Calculated properties

Crystal	Symmetry	Theory	Remark	Result
ZrMoSe4	P-6m2, hexagonal	r²SCAN+rVV10	-	energy of formation -1.00 eV per atom
PdCuSb2	P-3m1, trigonal	vdW-DF2	doubtful	mean Fermi velocity 6.975 10⁵ m/s